Simulation summary

| Crystal | Symmetry | Functional | Result |
|---|---|---|---|
| hexagonal Pr(OH)3 | - | r²SCAN | electron mass (in the ab plane) 0.64 m_e; electron mass (along c) 0.56 m_e |
| NaBi3O4Br2 | No. 38 | r²SCAN | electron mass (along b) 0.37 m_e; electron mass (along a) 0.39 m_e; electron mass (along c) 3.5 m_e |
| ZnAl2SiO6 | No. 15 | r²SCAN | electron mass (at 20° from [10−1]) 0.50 m_e; electron mass (along b) 0.55 m_e; electron mass (at 20° from [101]) 0.56 m_e |
| Ac3FeO6 | Cmc21 | r²SCAN+U | electron mass (along a) 2.1 m_e; electron mass (along b) 2.9 m_e; electron mass (along c) 4.0 m_e |
| SbP3O9 | No. 9 | r²SCAN | electron mass (at 9° from c) 0.77 m_e; electron mass (along b) 1.7 m_e; electron mass (at 9° from the normal to the bc plane) 4.5 m_e |
| RbKZrBr6 | No. 163 | r²SCAN+rVV10 | electron mass (in the ab plane) 16 m_e; electron mass (along c) 13 m_e |
| LaCo2PaO6 | No. 148 | r²SCAN+U | electron mass (in the ab plane) 5.7 m_e |
| KSr(BH4)3 | No. 33 | r²SCAN | electron mass (along c) 1.1 m_e; electron mass (along b) 2.8 m_e; electron mass (along a) 3.8 m_e |
| C6S4I4 | P-1 | r²SCAN+rVV10 | electron mass (at 5° from the normal to the bc plane) 2.7 m_e; electron mass (at 13° from [01−1]) 3.8 m_e; electron mass (at 24° from [011]) 11 m_e |
| KAlPo2 | I4/mcm | r²SCAN+rVV10 | electron mass (in the ab plane) 0.33 m_e; electron mass (along c) 0.29 m_e |
| Ca2LaBiO6 | No. 14 | r²SCAN | electron mass (at 7° from the normal to the ab plane) 0.80 m_e; electron mass (along b) 0.83 m_e; electron mass (at 7° from a) 1.1 m_e |
| La2BiH3 | No. 12 | r²SCAN | electron mass (at 10° from c) 0.37 m_e; electron mass (across that direction) 0.85 m_e |
| Sr2LaUO6 | No. 14 | r²SCAN+U | electron mass (at 16° from c) 1.8 m_e; electron mass (along b) 2.5 m_e; electron mass (at 16° from the normal to the bc plane) 2.8 m_e |
| Cs3MgBr5 | No. 140 | r²SCAN+rVV10 | electron mass (in the ab plane) 0.37 m_e; electron mass (along c) 0.35 m_e |
| ordered LiSn0.5Ge0.5Cl3 | No. 146 | r²SCAN+rVV10 | electron mass (in the ab plane) 1.2 m_e; electron mass (along c) 1.3 m_e |
| MgTiN2 | No. 62 | r²SCAN | electron mass (along b) 0.32 m_e; electron mass (along a) 1.3 m_e; electron mass (along c) 3.5 m_e |
| Ho3PON4 | No. 140 | r²SCAN | electron mass (in the ab plane) 1.2 m_e; electron mass (along c) 0.73 m_e |
| Cu2CdGeSe2S2 | No. 5 | r²SCAN | electron mass (at 12° from the normal to the bc plane) 0.094 m_e; electron mass (along b) 0.11 m_e; electron mass (at 12° from c) 0.12 m_e |
| Cs2BO2(OH) | Pnma | r²SCAN | electron mass (along a) 0.44 m_e; electron mass (along b) 0.49 m_e; electron mass (along c) 0.65 m_e |
| Zn4BeS5 | No. 119 | r²SCAN | electron mass (in the ab plane) 0.24 m_e; electron mass (along c) 0.28 m_e |
| ZrBr4 | No. 13 | r²SCAN+rVV10 | electron mass (along c) 2.3 m_e; electron mass (normal to the bc plane) 4.6 m_e; electron mass (along b) 7.1 m_e |
| KLiPbCl4 | P21/m | r²SCAN+rVV10 | electron mass (along b) 0.80 m_e; electron mass (at 3° from c) 1.8 m_e; electron mass (at 3° from the normal to the bc plane) 4.2 m_e |
| CaPb4Se5 | No. 139 | r²SCAN+rVV10 | electron mass (in the ab plane) 0.17 m_e; electron mass (along c) 0.42 m_e |
| Tl4SnS4 | No. 14 | r²SCAN+rVV10 | electron mass (at 3° from [101]) 0.44 m_e; electron mass (along b) 0.71 m_e; electron mass (at 21° from a) 1.3 m_e |